With HSEsol, we obtain for calcite-type FeBO3 in No. 167 (remark: not the ground state) a total magnetic moment of 5.0 μB/formula unit.
Calculations on FeGa2F9 in P-3m1 with PBE+U (remark: other calculations of this phase find no net moment) yield a net moment of 5.00 μB/formula unit.
Calculations on BeTi3N4 in R3m with DFT-r2SCAN yield a total magnetic moment per formula unit of 0.00 μB.
With DFT-r2SCAN, we obtain for tetragonal RhMnNdGe2 in No. 119 (remark: 4f moments left out) a net moment of 0.00 μB/formula unit.
With DFT-r2SCAN, we obtain for GdNi2Al3 in P6/mmm (remark: the magnetic order is undecided) a net magnetic moment of 2.5 μB per formula unit.
Calculations on cubic HgTm in No. 221 with DFT (LDA) (remark: other calculations of this phase find no net moment) yield a magnetic moment of 1.22 μB per formula unit.
Calculations on TlHg2InTe4 in I-42m with r2SCAN+rVV10 yield a magnetic moment per formula unit of 0.00 μB.
Calculations on hexagonal Zn3Pd2Na in No. 191 with DFT-r2SCAN yield a total magnetic moment of 0.00 μB/formula unit.
With DFT-PBE, we obtain for rhombohedral Al6PtDy2Si4 in No. 166 (remark: 4f moments left out) a magnetic moment of 0.00 μB per formula unit.
Calculations on hexagonal Hf3RbB9 in No. 191 with DFT-r2SCAN yield a magnetic moment of 0.00 μB per formula unit.
With r2SCAN+rVV10, we obtain for tetragonal VZn2O4 in No. 91 (remark: the magnetic order is undecided) a net moment of 1.00 μB/formula unit.
Calculations on tetragonal VTiI6 in No. 84 with r2SCAN+U+rVV10 yield a total spin moment of 0.00 μB per formula unit.
With DFT-r2SCAN, we obtain for orthorhombic AgNa3O2 in No. 72 a magnetic moment of 0.00 μB per formula unit.
Calculations on monoclinic Mn4LaSrO7 in No. 4 with DFT-r2SCAN (remark: another spin order may be lower) yield a net moment per formula unit of 1.00 μB.
With DFT-PBEsol, we obtain for tetragonal MnAg7As4 in No. 111 (remark: another spin order may be lower) a net moment of 2.97 μB/formula unit.
With DFT-HSE06, we obtain for orthorhombic GaAgSeS in No. 24 a total magnetic moment per formula unit of 0.00 μB.
Calculations on rhombohedral Sc5PTe4 in No. 166 with r2SCAN+rVV10 yield a total magnetic moment of 0.00 μB per formula unit.
With DFT-r2SCAN, we obtain for monoclinic Sc4O7H3F in No. 8 a magnetic moment per formula unit of 0.00 μB.
Calculations on rhombohedral Ir3Co2 in No. 166 with DFT-r2SCAN yield a total spin moment of 0.00 μB per formula unit.
With DFT-r2SCAN, we obtain for TaNbTc2 in Fm-3m a net magnetic moment of 0.00 μB/formula unit.
With DFT-HSE06, we obtain for TlSeO4 in R32 a total magnetic moment per formula unit of 0.00 μB.
Calculations on orthorhombic Co3Ba3O8 in No. 38 with r2SCAN+U yield a magnetic moment of 0.00 μB per formula unit.
Calculations on rhombohedral Rh2AlFeO6 in No. 146 with r2SCAN+U yield a magnetic moment of 0.00 μB/formula unit.
Calculations on Sc2WO6 in Pbcn with DFT-r2SCAN yield a net magnetic moment of 0.00 μB/formula unit.
With DFT-r2SCAN, we obtain for monoclinic CrGaMnCoN4 in No. 7 a total spin moment of 3.00 μB/formula unit.
Calculations on Ti2CCl2 in P-3m1 with r2SCAN+rVV10 yield a total magnetic moment per formula unit of 0.00 μB.
With DFT-r2SCAN, we obtain for triclinic Al3Fe5O12 in No. 1 a net moment per formula unit of 5.0 μB.
Calculations on rhombohedral CrRbSe2 in No. 166 with DFT-PBEsol yield a net magnetic moment of 3.0 μB/formula unit.
Calculations on orthorhombic Pb7HgCu8Ho8 in No. 42 with DFT-r2SCAN (remark: 4f moments left out) yield a total magnetic moment of 0.00 μB per formula unit.
With DFT-PBEsol, we obtain for CaYCu4Si4 in P4/mmm a total spin moment of 0.00 μB per formula unit.
With DFT-r2SCAN, we obtain for monoclinic Cu2Ba2O3 in No. 12 a magnetic moment of 0.00 μB per formula unit.
With r2SCAN+rVV10, we obtain for orthorhombic BiLiS2 in No. 58 a magnetic moment of 0.00 μB/formula unit.